First-principles data

crystal	space group	case	theory	remark	result
monoclinic Mo₂OCl₈	C2/m	-	r2SCAN+U+rVV10	-	effective density of states in the valence band at 300 K 5.6e+19 per cm³; energy offset ΔE to the next same-spin valence band 0.38 eV; energy separation between the spin-up and spin-down valence-band maxima 0.96 eV
an amorphous solid of 30.0% Si, 70.0% Te by atoms	-	-	r2SCAN+rVV10	a learned potential made the glass	high-frequency relative permittivity (ε∞) 8.62; ε(0) 11.5
Li2LaOs2O7	Cmc21	-	r2SCAN	-	E_form -1.92 eV/atom
I4/mmm Ca4Sb2O(001) on P42/mnm MgF2(100)	-	-	r2SCAN+rVV10 with HSE06 band edges	-	valence band offset Ev(Ca₄Sb₂O) − Ev(MgF₂) 7.23 eV; conduction band offset Ec(Ca₄Sb₂O) − Ec(MgF₂) -1.03 eV
B-Ta₂O₅	C2/c	Alᵢ	DD-RSH-CAM	-	(+3/+2) thermodynamic transition level above the valence band edge 4.72 eV; (+3/+2) thermodynamic transition level below the conduction band edge 0.99 eV
orthorhombic Zr₆Co₂Ag	Immm	-	r2SCAN	-	calculated energy gap 0.00 eV
Al7BN8	Cm	interstitial N	HSE06	-	zero-phonon transition energy for hole capture by the q = -1 defect 2.55 eV; reorganisation energy λ for hole capture by a centre of charge -1 1.28 eV; average phonon energy for hole capture in charge state -1 85 meV; lower bound on the Huang–Rhys factor S for hole capture in charge state -1 15.1; classical NMP hole-capture barrier (initial charge state -1) 0.31 eV; luminescence band maximum for radiative capture of a hole by the defect with charge -1 1.27 eV
orthorhombic CaEuV₂O₆	Pmn2₁	-	r2SCAN+U	-	site-projected magnetic moment of Eu 6.32 Bohr magnetons